Computed values

Task: estimate the HSE06 + spin-orbit coupling result for electrons in LuBiO4 [P2/c].
Answer: Seebeck coefficient S at T = 300 K and doping concentration 1e+18 cm⁻³ -362 uV/K, Seebeck coefficient S at T = 300 K and doping concentration 1e+19 cm⁻³ -176 uV/K and Seebeck coefficient S at T = 300 K and doping concentration 1e+20 cm⁻³ -52 uV/K

Q: What does HSE06 + spin-orbit coupling give for n-type conduction in Cu2CrS4 [I-42m]?
A: The Seebeck coefficient S at T = 300 K and doping concentration 1e+18 cm⁻³ is -592 uV/K, the Seebeck coefficient S at T = 300 K and doping concentration 1e+19 cm⁻³ is -396 uV/K, the Seebeck coefficient S at T = 300 K and doping concentration 1e+20 cm⁻³ is -218 uV/K and the Seebeck coefficient S at T = 300 K and doping concentration 1e+21 cm⁻³ is -112 uV/K.

Q: What does HSE06 + spin-orbit coupling give for holes in beta-HfMo2O8 [C2/c]?
A: The Seebeck coefficient S at T = 300 K and doping concentration 1e+18 cm⁻³ is 726 uV/K, the Seebeck coefficient S at T = 300 K and doping concentration 1e+19 cm⁻³ is 528 uV/K, the Seebeck coefficient S at T = 300 K and doping concentration 1e+20 cm⁻³ is 332 uV/K and the Seebeck coefficient S at T = 300 K and doping concentration 1e+21 cm⁻³ is 152 uV/K.

Task: estimate the r²SCAN + spin-orbit coupling result for n-type conduction in Sr2ZnGe2O7 melilite.
Answer: Seebeck coefficient S at T = 300 K and doping concentration 1e+18 cm⁻³ -376 uV/K, Seebeck coefficient S at T = 300 K and doping concentration 1e+19 cm⁻³ -188 uV/K and Seebeck coefficient S at T = 300 K and doping concentration 1e+20 cm⁻³ -56 uV/K

Task: estimate the HSE06 + spin-orbit coupling result for p-type carriers in BaAsSe2 [C2].
Answer: Seebeck coefficient S at T = 300 K and doping concentration 1e+18 cm⁻³ 586 uV/K, Seebeck coefficient S at T = 300 K and doping concentration 1e+19 cm⁻³ 393 uV/K, Seebeck coefficient S at T = 300 K and doping concentration 1e+20 cm⁻³ 231 uV/K and Seebeck coefficient S at T = 300 K and doping concentration 1e+21 cm⁻³ 97 uV/K

Q: What does r²SCAN + spin-orbit coupling give for p-type carriers in cubic RbPbF3?
A: The Seebeck coefficient S at T = 300 K and doping concentration 1e+18 cm⁻³ is 355 uV/K, the Seebeck coefficient S at T = 300 K and doping concentration 1e+19 cm⁻³ is 170 uV/K and the Seebeck coefficient S at T = 300 K and doping concentration 1e+20 cm⁻³ is 50 uV/K.

Task: estimate the HSE06 + spin-orbit coupling result for n-type conduction in ThNF [R-3m].
Answer: Seebeck coefficient S at T = 300 K and doping concentration 1e+18 cm⁻³ -626 uV/K, Seebeck coefficient S at T = 300 K and doping concentration 1e+19 cm⁻³ -428 uV/K, Seebeck coefficient S at T = 300 K and doping concentration 1e+20 cm⁻³ -230 uV/K and Seebeck coefficient S at T = 300 K and doping concentration 1e+21 cm⁻³ -56 uV/K

Task: estimate the r²SCAN + spin-orbit coupling result for p-type carriers in MgTiN2 [Pnma] (remark: The undoped crystal's own electrons and holes change the coefficient by 10 μV/K or more up to 10¹⁸ per cm³ at 900 K, and the second set's often at heavier doping and lower temperature too. Those values hang on the gap, and on giving electrons and holes the same relaxation time. r2SCAN usually makes a gap too narrow. HSE06 gives these bands a gap of 1.65 eV).
Answer: Seebeck coefficient S at T = 300 K and doping concentration 1e+18 cm⁻³ 400 uV/K, Seebeck coefficient S at T = 300 K and doping concentration 1e+19 cm⁻³ 210 uV/K and Seebeck coefficient S at T = 300 K and doping concentration 1e+20 cm⁻³ 68 uV/K

Task: estimate the r²SCAN + spin-orbit coupling result for holes in SrAl2Se4 [Cccm].
Answer: Seebeck coefficient S at T = 300 K and doping concentration 1e+18 cm⁻³ 623 uV/K, Seebeck coefficient S at T = 300 K and doping concentration 1e+19 cm⁻³ 426 uV/K, Seebeck coefficient S at T = 300 K and doping concentration 1e+20 cm⁻³ 233 uV/K and Seebeck coefficient S at T = 300 K and doping concentration 1e+21 cm⁻³ 71 uV/K

Task: estimate the r²SCAN + spin-orbit coupling result for n-type conduction in RbAlO2 [Fd-3m].
Answer: Seebeck coefficient S at T = 300 K and doping concentration 1e+18 cm⁻³ -374 uV/K, Seebeck coefficient S at T = 300 K and doping concentration 1e+19 cm⁻³ -187 uV/K and Seebeck coefficient S at T = 300 K and doping concentration 1e+20 cm⁻³ -55 uV/K

Q: What does HSE06 + spin-orbit coupling give for n-type conduction in Cd5(BO3)3F [Cm]?
A: The Seebeck coefficient S at T = 300 K and doping concentration 1e+18 cm⁻³ is -374 uV/K, the Seebeck coefficient S at T = 300 K and doping concentration 1e+19 cm⁻³ is -186 uV/K and the Seebeck coefficient S at T = 300 K and doping concentration 1e+20 cm⁻³ is -56 uV/K.

Task: estimate the HSE06 + spin-orbit coupling result for n-type conduction in C10H18CaO5 [P-1] (remark: The electrons are so heavy that they may hop rather than move in bands, which the calculation assumes).
Answer: Seebeck coefficient S at T = 300 K and doping concentration 1e+18 cm⁻³ -678 uV/K, Seebeck coefficient S at T = 300 K and doping concentration 1e+19 cm⁻³ -480 uV/K, Seebeck coefficient S at T = 300 K and doping concentration 1e+20 cm⁻³ -284 uV/K and Seebeck coefficient S at T = 300 K and doping concentration 1e+21 cm⁻³ -102 uV/K

Q: What does r²SCAN + spin-orbit coupling give for p-type carriers in SrZn2O3 [Immm]?
A: The Seebeck coefficient S at T = 300 K and doping concentration 1e+18 cm⁻³ is 652 uV/K, the Seebeck coefficient S at T = 300 K and doping concentration 1e+19 cm⁻³ is 454 uV/K, the Seebeck coefficient S at T = 300 K and doping concentration 1e+20 cm⁻³ is 259 uV/K and the Seebeck coefficient S at T = 300 K and doping concentration 1e+21 cm⁻³ is 85 uV/K.

Q: What does r²SCAN + spin-orbit coupling give for n-type conduction in cubic BaBiO3 [Fm-3m] (remark: The undoped crystal's own electrons and holes change the coefficient by 10 μV/K or more up to 10²⁰ per cm³ at 300 K, up to 10²⁰ at 600 K and up to 10²⁰ at 900 K, and the second set's often at heavier doping and lower temperature too. Those values, of which some even have their sign reversed, hang on the overlap, and on giving electrons and holes the same relaxation time. r2SCAN can close a real gap. HSE06 gives these bands a gap of 0.26 eV)?
A: The Seebeck coefficient S at T = 300 K and doping concentration 1e+18 cm⁻³ is 15 uV/K, the Seebeck coefficient S at T = 300 K and doping concentration 1e+19 cm⁻³ is 9 uV/K, the Seebeck coefficient S at T = 300 K and doping concentration 1e+20 cm⁻³ is -46 uV/K and the Seebeck coefficient S at T = 300 K and doping concentration 1e+21 cm⁻³ is -18 uV/K.

Q: What does HSE06 + spin-orbit coupling give for p-type carriers in BaZnCl4 [Pbcn]?
A: The Seebeck coefficient S at T = 300 K and doping concentration 1e+18 cm⁻³ is 599 uV/K, the Seebeck coefficient S at T = 300 K and doping concentration 1e+19 cm⁻³ is 402 uV/K, the Seebeck coefficient S at T = 300 K and doping concentration 1e+20 cm⁻³ is 218 uV/K and the Seebeck coefficient S at T = 300 K and doping concentration 1e+21 cm⁻³ is 88 uV/K.

Task: estimate the HSE06 + spin-orbit coupling result for n-type conduction in Ca3Te2Se [Immm].
Answer: Seebeck coefficient S at T = 300 K and doping concentration 1e+18 cm⁻³ -480 uV/K, Seebeck coefficient S at T = 300 K and doping concentration 1e+19 cm⁻³ -286 uV/K, Seebeck coefficient S at T = 300 K and doping concentration 1e+20 cm⁻³ -115 uV/K and Seebeck coefficient S at T = 300 K and doping concentration 1e+21 cm⁻³ -27 uV/K